First-principles data

compound & symmetry & system & theory & remark & result \\
\hline
Pd$_{8}$Cu$_{2}$Te & C2/m & - & r²SCAN & - & density of electronic states at ε$_{F}$ 0.51 per eV per atom \\
Cu$_{2}$ZnHfS$_{4}$ & I$\bar{4}$2m & - & r²SCAN & - & optical permittivity ε$_{opt}$ 7.48; lattice contribution to the static dielectric constant 2.58; refractive index 2.73; birefringence magnitude 0.086; sub-bandgap reflectance 0.216; electronic polarisability 25.7 Å³ per formula unit \\
Fm-3m PbSe(100) on P41212 SiO2(001) & - & - & r2SCAN+rVV10 with HSE06 band edges & - & valence band offset of the film with respect to the substrate 3.88 eV \\
Hf$_{2}$ZrNi$_{4}$Bi$_{2}$Sb$_{2}$ & I$\bar{4}$2m & at 300 K & r²SCAN & - & a-axis lattice thermal conductivity of a single 100 nm grain 3.9 W/(m K); intragrain lattice thermal conductivity along b for a grain size of 100 nm 3.9 W/(m K); lattice contribution to the thermal conductivity along c within one grain of size 100 nm 3.8 W/(m K) \\
rock-salt DySe & - & - & r²SCAN & - & CIELAB lightness L* 84; color coordinate a* 1; CIELAB yellow-blue coordinate b* 46; chroma in the CIE L*a*b* colour space 46 \\
PbSb$_{2}$Te$_{4}$ & R$\bar{3}$m & - & r2SCAN+rVV10 & - & average electron effective mass 0.20 mₑ \\
ordered BeGeAs$_{0.5}$P$_{1.5}$ & C2 & lithium atom occupying a beryllium lattice site & r2SCAN with HSE06 band edges & - & (0/-) CTL above the VBM 0.04 eV; (0/-) CTL below the CBM 1.45 eV \\
ScNaTe$_{2}$ & R3m & - & revTPSS & doubtful: it includes the strain energy of another functional's geometry & formation energy -1.19 eV/atom \\
tetragonal silver indium selenide (110)/cubic sodium selenide (110) interface & - & - & r2SCAN+rVV10 with HSE06 band edges & - & valence band offset of the film with respect to the substrate 0.66 eV; conduction band offset of the film with respect to the substrate -1.41 eV \\
CdBeS$_{2}$ & I$\bar{4}$2d & vacant sulfur site & r2SCAN with HSE06 band edges & - & zero-phonon line for electron capture in charge state +2 1.94 eV; Franck–Condon shift for electron capture at charge +2 1.15 eV; mean energy of the phonons coupled to electron capture by a center of charge +2 17 meV; lower-bound Huang-Rhys factor for capture of an electron by the defect with charge +2 68.7; classical electron capture barrier for charge state +2 0.13 eV; vertical emission energy for radiative electron capture by the +2 state 0.79 eV \\
ordered SrGa$_{1.5}$Al$_{2.5}$ & P$\bar{4}$m2 & - & r²SCAN & - & number of 4s electrons per gallium atom in filled states 1.1; normalized first moment of the occupied Ga 4s projected density of states about E$_{F}$ -6.90 eV; number of 4p electrons per gallium atom in filled states 2.4; normalized first moment of the occupied Ga 4p projected density of states about E$_{F}$ -3.30 eV; number of 3p electrons per aluminum atom in filled states 2.3; normalized first moment of the occupied Al 3p projected density of states about E$_{F}$ -3.34 eV \\
La$_{4}$RhIrSe$_{2}$ & P2/m & - & r2SCAN+rVV10 & metallic, and in good metals electrons carry most of the heat & ratio of bulk to shear moduli (K/G) 2.33; longitudinal wave velocity 3.92 km/s; v$_{t}$ 2.05 km/s; mean sound velocity v$_{m}$ 2.29 km/s; Θ$_{D}$ 226 K; κ$_{ph}$,min 0.49 W/(m K) \\